Ca-La-Cu compound CaLaCu4 [Immm, No. 71]
functional: r2SCAN
Eliashberg coupling constant λ: 0.46
Σλ_ν/λ for the three lowest phonon branches (ν = 1–3): 45 %
superconducting Tc: 0.44 K
Tc^aniso: 0.46 K
Tc^McMillan: 0.52 K
Allen–Dynes Tc: 0.52 K

Zr-Al-Sn compound Zr5AlSn3 [P63/mcm, No. 193]
functional: r2SCAN
Eliashberg coupling constant λ: 0.48
Σλ_ν/λ for the three lowest phonon branches (ν = 1–3): 13 %
superconducting Tc: 0.82 K
Tc^aniso: 0.91 K
Tc^McMillan: 0.94 K
Allen–Dynes Tc: 0.96 K